First-principles data

CoCrGaO4 (space group P4_122) by r²SCAN+U -> energy above the hull (EAH) 2 meV atom⁻¹, mass per unit volume 5.56 g/cm3
Rb3DySc2Te6 (space group C2/m) by r²SCAN+rVV10 (remark: 4f levels left out) -> energy above the hull (EAH) 4 meV atom⁻¹, mass per unit volume 5.09 g/cm3
HgS3SbTl (space group P2_1/m) by r²SCAN+rVV10 -> energy above the hull (EAH) 66 meV atom⁻¹, atomization energy per atom 2.81 eV per atom, mass per unit volume 6.63 g/cm3, formation enthalpy with spin-orbit coupling -0.269 eV per atom
K2Se6Tc3 (space group C2/c) by r²SCAN -> energy above the hull (EAH) 0.0 meV atom⁻¹, atomization energy per atom 4.13 eV per atom, mass per unit volume 5.18 g/cm3
C20H20Cl2N2O4 (space group P-1) by r²SCAN+rVV10 -> energy above the hull (EAH) 246 meV atom⁻¹, atomization energy per atom 4.90 eV per atom, mass per unit volume 1.53 g/cm3
HoS4TbTl2 (space group P2/m) by r²SCAN+rVV10 (remark: 4f levels left out) -> energy above the hull (EAH) 0.0 meV atom⁻¹, mass per unit volume 6.97 g/cm3, formation enthalpy with spin-orbit coupling -1.701 eV per atom
As2Fr2InLi (space group Ibam) by r²SCAN+rVV10 -> energy above the hull (EAH) 0.0 meV atom⁻¹, mass per unit volume 6.23 g/cm3, formation enthalpy with spin-orbit coupling -0.684 eV per atom
La2O7Tc2 (space group Fd-3m) by r²SCAN -> energy above the hull (EAH) 0.0 meV atom⁻¹, atomization energy per atom 6.34 eV per atom, mass per unit volume 6.62 g/cm3
(C6H10O4N2)Cl2 (space group P-1) by r²SCAN+rVV10 -> energy above the hull (EAH) 166 meV atom⁻¹, atomization energy per atom 4.46 eV per atom, mass per unit volume 1.82 g/cm3
C7H5BrO3 (space group P-1) by r²SCAN+rVV10 -> energy above the hull (EAH) 201 meV atom⁻¹, atomization energy per atom 5.12 eV per atom, mass per unit volume 2.07 g/cm3
magnesium molybdate (space group I4_1/amd) by r²SCAN -> energy above the hull (EAH) 88 meV atom⁻¹, atomization energy per atom 5.52 eV per atom, mass per unit volume 4.08 g/cm3
RbTlSbF5 (space group Cmcm) by r²SCAN -> energy above the hull (EAH) 20 meV atom⁻¹, atomization energy per atom 3.75 eV per atom, mass per unit volume 5.63 g/cm3, formation enthalpy with spin-orbit coupling -2.498 eV per atom
C24H30Cd2N2O10 (space group P-1) by r²SCAN+rVV10 -> energy above the hull (EAH) 117 meV atom⁻¹, atomization energy per atom 4.77 eV per atom, mass per unit volume 2.02 g/cm3
LiNaPu2S4 (space group Cmcm) by r²SCAN -> energy above the hull (EAH) 56 meV atom⁻¹, atomization energy per atom 4.50 eV per atom, mass per unit volume 5.65 g/cm3, formation enthalpy with spin-orbit coupling -1.857 eV per atom
Ba3ZnON2 (space group P4/mmm) by r²SCAN -> energy above the hull (EAH) 9 meV atom⁻¹, atomization energy per atom 4.07 eV per atom, mass per unit volume 5.60 g/cm3
C6H11N3O6 (space group P-1) by r²SCAN+rVV10 -> energy above the hull (EAH) 327 meV atom⁻¹, atomization energy per atom 4.42 eV per atom, mass per unit volume 1.63 g/cm3
C30H20Cd3N14S12 (space group P-1) by r²SCAN+rVV10 -> energy above the hull (EAH) 249 meV atom⁻¹, atomization energy per atom 4.84 eV per atom, mass per unit volume 2.02 g/cm3
CrC3N3H6S6 (space group R-3) by r²SCAN+rVV10 -> energy above the hull (EAH) 84 meV atom⁻¹, atomization energy per atom 4.12 eV per atom, mass per unit volume 1.94 g/cm3
Rb3K2AgF6 (space group C2/m) by r²SCAN -> energy above the hull (EAH) 31 meV atom⁻¹, atomization energy per atom 3.59 eV per atom, mass per unit volume 3.93 g/cm3
La3Na4Te8Y (space group R-3m) by r²SCAN+rVV10 -> energy above the hull (EAH) 5 meV atom⁻¹, atomization energy per atom 4.22 eV per atom, mass per unit volume 5.03 g/cm3, formation enthalpy with spin-orbit coupling -1.617 eV per atom
La2O5Se2Ti2 (space group C2/m) by r²SCAN -> energy above the hull (EAH) 42 meV atom⁻¹, atomization energy per atom 6.41 eV per atom, mass per unit volume 5.36 g/cm3
Br6CrNa2Sn (space group P1) by r²SCAN+U+rVV10 -> energy above the hull (EAH) 55 meV atom⁻¹, mass per unit volume 3.97 g/cm3, formation enthalpy with spin-orbit coupling -1.198 eV per atom
B2K3Nb3O12 (space group P31m) by r²SCAN -> energy above the hull (EAH) 0.0 meV atom⁻¹, atomization energy per atom 6.16 eV per atom, mass per unit volume 3.82 g/cm3
rubidium copper trichloride (space group C2/c) by r²SCAN+U -> energy above the hull (EAH) 0.0 meV atom⁻¹, mass per unit volume 3.27 g/cm3